Task: estimate the CHGNet 0.3.0 (machine-learned potential) result for Sb2AsTe in C2/m (+1.5% shear strain between [010] and [100]) (remark: doubtful).
Answer: strain energy per atom -14.04 meV atom⁻¹ and shearing stress (τ) 0.009 GPa

Task: estimate the HISS result for Na₂HgGeTeSSe₂ in P1, No. 1.
Answer: calculated minimum direct band gap 1.841 eV and direction-averaged hole mass mh (harmonic mean) 0.799 m_0

Task: estimate the r2SCAN+rVV10 result for orthorhombic Ba₅Sb₄ (201) covered by orthorhombic YF₃ (010).
Answer: ideal work of separation 0.73 J/m^2, minimum atom–atom distance between film and substrate 2.48 Å and interface dipole 0.69 eV

Task: estimate the r²SCAN result for YSc4As5 in Immm.
Answer: interband contribution to ε2 at 3 eV 12 and interband contribution to ε2 at 5 eV 7.9

Q: What does MACE-MPA-0 (machine-learned potential) give for Mo₂Ag₂Cu in I4mm, No. 107 (+2.4% [001] uniaxial strain) (remark: without LO-TO splitting)?
A: The ω_max(Γ) is 184 cm-1.

Task: estimate the r²SCAN result for Hf₃Ni₂CuAl₃ in P6̄2m, No. 189.
Answer: K0 151 GPa

Q: What does r2SCAN and r2SCAN+rVV10 give for CaAu₂GeSe₂S₂ in C2, No. 5?
A: The ε(0) is 14.4.

Q: What does r²SCAN give for CaRhPtGa₂ in I4̄m2, No. 119?
A: The Vzz(Ca) is -2.46 ×10²¹ V/m², the ηQ(Ca) is 0.00, the absolute value of the nuclear quadrupole coupling constant of calcium is 2.43 MHz, the maximum calcium nuclear quadrupole resonance (NQR) frequency is 0.520 MHz and the ηQ(Rh) is 0.00.

Task: estimate the r2SCAN+rVV10 result for Fr₂NiCrS₄ in P1̄, No. 2.
Answer: distance to the convex hull 36 meV atom⁻¹, D_calc 4.81 g/cm³ and formation enthalpy with spin-orbit coupling -1.009 eV atom⁻¹

Q: What does r2SCAN+U give for PrVO₃ in P2₁/c, No. 14?
A: The electron occupation of the 5d subshell per praseodymium atom is 1.2, the barycentre of the filled part of the Pr 5d band referenced to the valence band edge Ev is -4.67 eV, the electron occupation of the 3d subshell per vanadium atom is 3.1, the barycentre of the filled part of the V 3d band referenced to the valence band edge Ev is -2.52 eV, the electron occupation of the 2p subshell per oxygen atom is 5.0 and the barycentre of the filled part of the O 2p band referenced to the valence band edge Ev is -4.19 eV.

Q: What does r2SCAN+rVV10 give for KGdMnS₃ in Cmcm, No. 63?
A: The net magnetic moment μ is 0.00 Bohr magnetons per atom.

Task: estimate the GGA-PBEsol result for K₂S₂O₅ in P2₁/m, No. 11 ((001) plane strained biaxially by -0.75%).
Answer: lowest ω_opt(Γ) (< 0 if imaginary) 47.71 cm-1

Task: estimate the r²SCAN result for SrLaReN4 in P21/m (remark: has imaginary modes).
Answer: maximum imaginary frequency in the phonon spectrum (given as negative) -61 cm-1, maximum phonon frequency 962 cm-1 and maximum ωLO(Γ) 960 cm-1

Q: What does r²SCAN give for TiTaB in Cmcm, No. 63?
A: The perceptual lightness L* is 74, the CIE a* is 1, the color parameter b* is 2 and the CIELAB chroma is 2.

Task: estimate the r²SCAN result for Hf2CS MAX phase in P63/mmc.
Answer: real part of the relative permittivity at 633 nm -3.6 and ε″(633 nm) 11

Q: What does r²SCAN give for Ti₆GeSb₂ in P6̄2m, No. 189?
A: The hyperbolic window width is 0.00 eV and the interband ε2 averaged over 800–2500 nm is 43.

Q: What does r²SCAN give for B19 TiAu in Pmma?
A: The g(EF) is 0.77 per eV per atom.

Task: estimate the HSE06+SOC result for Al0.25Ga0.75N/Al0.4375Ga0.5625N on GaN(0001).
Answer: Ec(second layer) - Ec(first layer) 0.236 eV, calculated bandgap of the first layer 3.683 eV and calculated bandgap of the second layer 4.003 eV

Task: estimate the LDA result for HgWO4 in I41/a (remark: doubtful: it includes the strain energy of another functional's geometry).
Answer: ΔHf -1.78 eV atom⁻¹
In experiments on HgWO4 (C2/c), the formation enthalpy is -937 kJ/mol, or -1.62 eV/atom (298 K).

Task: estimate the r²SCAN result for vacancy-assisted diffusion of substitutional Ge on Si sites in SiC in P6₃mc, No. 186 (4H, net charge 0, unpaired electrons: 2).
Answer: barrier to migration along, but not necessarily only along, [2 1 0] 4.68 eV

Task: estimate the HSE result for RbLiZrS3 in P21/m.
Answer: calculated smallest valence-to-conduction band separation at the same k-point 2.45 eV and bandgap calculated with spin–orbit coupling (SOC) 2.42 eV

Q: What does GGA-PBEsol give for Ba₃Pd₂Cu₂ in R3̄m, No. 166?
A: The smallest principal value of the phonon-limited resistivity tensor at 300 K is 20.31 μΩ-cm, the maximum-to-minimum directional resistivity ratio is 1.69, the resistivity due to phonon scattering at 77 K, calculated with Ziman's formula is 5.06 μΩ-cm, the phonon-limited temperature coefficient of resistivity α (300 K) is 0.343 % per K, the Drude scattering time τ at 300 K is 20.3 fs and the ħω_p (PBEsol) is 3.20 eV.

Q: What does r2SCAN+rVV10 give for Ba₂LaInS₅ in Cmc2₁, No. 36?
A: The maximum phonon frequency is 351 cm-1, the maximum ωLO(Γ) is 351 cm-1, the average phonon frequency is 162 cm-1, the θD (from mean phonon frequency) is 310 K, the largest phonon band gap is 15 cm-1 and the vibrational energy at 0 K is 30.1 meV atom⁻¹.

Q: What does r²SCAN give for K₂EuF₅ in Pnma, No. 62?
A: The distance to the convex hull is 0.0 meV atom⁻¹, the cohesive energy is 4.55 eV atom⁻¹ and the D_calc is 4.11 g/cm³.

Q: What does r²SCAN give for NaTlCO₃ in C2/m, No. 12?
A: The hole effective mass along b is 0.44 m_0 and the hole effective mass along c is 3.6 m_0.

Task: estimate the SOGGA11 result for LaLuS₂ in P4/mmm, No. 123.
Answer: lowest ω_opt(Γ) (< 0 if imaginary) 128.8 cm-1

Q: What does r²SCAN give for φ-Mn₃Al₁₀?
A: The net magnetic moment μ is 0.00 Bohr magnetons per atom.

Q: What does r²SCAN give for VNiRuPt in Pmmm?
A: The small-sphere absorption in water over the 400–700 nm range is 6.8 μm²/μm³ and the small-sphere absorption in water over the 700–1350 nm range is 2.5 μm²/μm³.

Q: What does r²SCAN give for BaSr(CO3)2 in C2/c (remark: without LO-TO splitting)?
A: The ω_max(Γ) is 1476 cm-1.

Q: What does DD-RSH-CAM with spin-orbit coupling give for PbLa₇GaAl₇O₂₄ in R3, No. 146?
A: The calculated band gap is 2.42 eV.

Task: estimate the r²SCAN result for the SiSn(1 1 0) surface in Pnnm, No. 58 (9.8 Å film with H-terminated surfaces).
Answer: surface EA 3.65 eV

Task: estimate the HSE result for NbCo3NiAg in R3m (at 6 GPa).
Answer: calculated band gap 0.00 eV